{"formula": "intermetallic Sc2Ru3Al", "sg": "Cmmm, No. 65", "case": "99Ru Mössbauer resonance", "xc": "r²SCAN", "average isomer shift relative to Ru metal [mm/s]": -0.25}